{"compound": "LaAgCdAs₂", "space_group": "#156", "method": "r²SCAN+rVV10", "total magnetic moment per formula unit [μB]": 0.00}
{"compound": "Rb₃MgH₅", "space_group": "#140", "method": "PBE", "total magnetic moment per formula unit [μB]": 0.00}
{"compound": "Zr₅Ti₃Ge₄O₂₄", "space_group": "#5", "method": "r2SCAN", "total magnetic moment per formula unit [μB]": 0.00}
{"compound": "Mg₂Hg₂Al", "space_group": "#107", "method": "r2SCAN", "total magnetic moment per formula unit [μB]": 0.00}
{"compound": "Cu3Nb2O8", "space_group": "P-1", "method": "r²SCAN+U", "total magnetic moment per formula unit [μB]": 0.00}
{"compound": "NaMn₂GaO₄", "space_group": "#31", "method": "r2SCAN", "total magnetic moment per formula unit [μB]": 0.00}
{"compound": "La₂Fe₃CoGe₄", "space_group": "#21", "method": "r2SCAN", "remark": "the magnetic order is undecided", "total magnetic moment per formula unit [μB]": 0.00}
{"compound": "MnPd", "space_group": "#221", "method": "BEEF-vdW", "remark": "in its own antiferromagnetic order", "total magnetic moment per formula unit [μB]": 0.00}
{"compound": "VCr₃Se₅S", "space_group": "#1", "method": "r2SCAN", "remark": "another spin order may be lower", "total magnetic moment per formula unit [μB]": 11.0}
{"compound": "CoF₃", "space_group": "#12", "method": "HSE06", "total magnetic moment per formula unit [μB]": 0.00}
{"compound": "CaZrCo₂", "space_group": "#123", "method": "HSE12s", "remark": "another spin order may be lower", "total magnetic moment per formula unit [μB]": 2.31}
{"compound": "Fe₇Pb", "space_group": "#139", "method": "MS0", "remark": "another spin order may be lower", "total magnetic moment per formula unit [μB]": 17.87}
{"compound": "CoCu₂Al₂", "space_group": "#107", "method": "PBEsol", "total magnetic moment per formula unit [μB]": 0.33}
{"compound": "TiVO₄", "space_group": "#20", "method": "r²SCAN+U", "total magnetic moment per formula unit [μB]": 1.00}
{"compound": "NbCo2Zn", "space_group": "Fm-3m", "method": "TM", "remark": "other calculations of this phase find no net moment", "total magnetic moment per formula unit [μB]": 1.02}
{"compound": "HgCrCl₂", "space_group": "#12", "method": "r²SCAN+U+rVV10", "total magnetic moment per formula unit [μB]": 0.00}